Simulation summary

Li-Rh-Ir-Ga compound Li$_4$RhIrGa$_2$ [P$\bar{4}$m2] by r2SCAN -> spectral width of the hyperbolic regime 0.00 eV, mean imaginary part of the interband dielectric function from 800 to 2500 nm 31
Sr-Mg-Ag compound SrMg$_2$Ag$_4$ [I4/mmm] by r2SCAN -> spectral width of the hyperbolic regime 0.00 eV, mean imaginary part of the interband dielectric function from 800 to 2500 nm 42
Sr-Sc-Pt-Zn compound SrScPt$_2$Zn$_2$ [P$\bar{3}$m1] by r2SCAN -> spectral width of the hyperbolic regime 0.03 eV, mean imaginary part of the interband dielectric function from 800 to 2500 nm 20
yttrium platinum gold silicide (Y$_2$Pt$_3$AuSi$_4$) [P$\bar{4}$m2] by r2SCAN -> spectral width of the hyperbolic regime 0.00 eV, mean imaginary part of the interband dielectric function from 800 to 2500 nm 22
Co-Ni compound Co$_2$Ni$_3$ [R$\bar{3}$m] by r2SCAN -> spectral width of the hyperbolic regime 0.00 eV, mean imaginary part of the interband dielectric function from 800 to 2500 nm 36
La6CoIrPt2 [R3] by r2SCAN -> spectral width of the hyperbolic regime 0.00 eV, mean imaginary part of the interband dielectric function from 800 to 2500 nm 38
Pd-Ag-Zn compound Pd$_4$AgZn$_{15}$ [P4/mmm] by r2SCAN -> spectral width of the hyperbolic regime 0.00 eV, mean imaginary part of the interband dielectric function from 800 to 2500 nm 16
ZnPd5Mg2B2 [P4/mbm] by r2SCAN -> spectral width of the hyperbolic regime 0.00 eV, mean imaginary part of the interband dielectric function from 800 to 2500 nm 45